formula & space group & theory & result \\
\hline
cesium thallium indium iodide Cs₂TlIn₃I₆ & C2/m & r2SCAN+rVV10 & volume 44 Å³/atom \\
InSiSe₃ & R3̄ & r2SCAN+rVV10 & density 5.05 g/cm³; energy above competing phases -52 meV/atom; cohesive energy 3.72 eV/atom \\